Calculated properties

hexagonal Zr3NiAgCuAl3 [P-6] | sX-LDA | mean density of states in a window of roughly ±0.2 eV centred on EF: 0.396 states/eV per atom
VMo4Si3, (101) surface slab, thickness: approx. 11 Å, indexing: ordered cell | PBEsol | mean density of states in a window of roughly ±0.2 eV centred on EF: 0.847 states/eV per atom
cubic BaSn2 [Fd-3m] | LAK (remark: doubtful) | mean density of states in a window of roughly ±0.2 eV centred on EF: 0.603 states/eV per atom
trigonal Hf3S4SeTe [P3m1], (0001) biaxial strain, ε∥ = +1.6%, ε⊥ = 0 | LAK | mean density of states in a window of roughly ±0.2 eV centred on EF: 0.194 states/eV per atom
tetragonal ZnO2 [P42/mnm] | r²SCAN (remark: doubtful) | mean density of states in a window of roughly ±0.2 eV centred on EF: 0.800 states/eV per atom
cubic Pt2Si [Fm-3m] | r²SCAN | mean density of states in a window of roughly ±0.2 eV centred on EF: 0.562 states/eV per atom | average vF: 5.289 10⁵ m/s
cubic Au3SbSe4 [P-43m] | HSE06 | mean density of states in a window of roughly ±0.2 eV centred on EF: 0.638 states/eV per atom
RuAl8, (100) surface slab, ~13 Å slab cut parallel to {110} of the cubic parent structure, with Ga occupying the outermost Al sites | PBEsol | mean density of states in a window of roughly ±0.2 eV centred on EF: 0.428 states/eV per atom
tetragonal Ca2Mg3Y [P4/mmm] | OFR2 | mean density of states in a window of roughly ±0.2 eV centred on EF: 0.975 states/eV per atom
SrCa4Ag5 [P4/mmm], +1% biaxial strain in the (001) plane | HSE06 | mean density of states in a window of roughly ±0.2 eV centred on EF: 0.609 states/eV per atom
NiAu2CuSn2 [Immm], at 16 GPa | vdW-DF | mean density of states in a window of roughly ±0.2 eV centred on EF: 0.403 states/eV per atom
tetragonal TaRh2Ru [P4/mmm] | OFR2 | mean density of states in a window of roughly ±0.2 eV centred on EF: 0.781 states/eV per atom | average vF: 4.680 10⁵ m/s
rhombohedral BaMgZn2 [R3m], +2% uniaxial deformation along [0001] | PBEsol | mean density of states in a window of roughly ±0.2 eV centred on EF: 0.750 states/eV per atom | average vF: 3.991 10⁵ m/s | strain energy: 1.270 meV/atom | longitudinal stress in uniaxial tension (+) or compression (−): 0.752 GPa
trigonal TiNbP2 [P-3m1] | LDA | mean density of states in a window of roughly ±0.2 eV centred on EF: 0.830 states/eV per atom | average vF: 3.000 10⁵ m/s
cubic Au2CuIn [Fm-3m] | r2SCAN-L | mean density of states in a window of roughly ±0.2 eV centred on EF: 0.263 states/eV per atom | average vF: 13.40 10⁵ m/s
monoclinic ZrNbSe4 [P2/m], -1.5% uniaxial deformation along [001] | GFN1-xTB (tight binding) (remark: doubtful: it relaxed to a cell whose proportions differ from the given one's by over 8%) | mean density of states in a window of roughly ±0.2 eV centred on EF: 1.218 states/eV per atom | strain energy: 0.846 meV/atom | longitudinal stress in uniaxial tension (+) or compression (−): -0.937 GPa